Calculations on the Pd₃Te₂(010)/bcc W(110) interface with r2SCAN+rVV10 yield a work of separation (WoS) of 3.29 J m⁻², a shortest interatomic distance across the interface of 2.57 angstrom and a work function of the film minus that of the substrate of -0.134 eV. With r2SCAN, we obtain for C₃Hf₂Ta₂ (No. 12) a Hf 5d partial density of states at the Fermi level per eV per Hf atom of 0.43, a Ta 5d partial density of states at the Fermi level per eV per Ta atom of 0.36 and a C 2p partial density of states at the Fermi level per eV per C atom of 0.085. Calculations on C₁₈H₁₂N₆ (No. 2) with HSE06 yield a computed band gap of 3.85 eV. Calculations on hcp indium metal with r2SCAN yield an In 5s PDOS per atom integrated over occupied states of 1.3, an indium 5s band centre (filled states only, Fermi level at zero) of -4.44 eV, an In 5p PDOS per atom integrated over occupied states of 1.7 and an indium 5p band centre (filled states only, Fermi level at zero) of -3.64 eV. With HISS, we obtain for Pb₂SeTe (No. 25) a minimum optical phonon frequency ω_min at the Γ point (imaginary modes negative) of -47.12 1/cm. With r2SCAN, we obtain for CdInY (No. 186) a colour parameter L* of 76, an a* of 4, a CIELAB b* (+ yellow, − blue) of 3 and a C* of 5. Calculations on CrO₆SbSn (No. 163) with r2SCAN+U yield a m_h (∥ ab) of 4.1 m_0 and a c-axis hole mass m_h,c of 3.9 m_0. Calculations on GeS (germanium(II) sulfide) (No. 63) with r2SCAN+rVV10 yield a net magnetic moment μ of 0.00 μ_B/atom.